Task: estimate the PET-OMat-S (machine-learned potential) result for Au1 Li1 Sn1 Zn1 (F-43m, No. 216).
Answer: unit cell volume (Z = 4) 291.5 Å³ and volume per atom 18.22 Å³

Q: What does HSE06+D3 give for Ba2SI2 (C2/m)?
A: The unit cell volume (10 atoms) is 432.1 Å³ and the volume per atom is 43.21 Å³.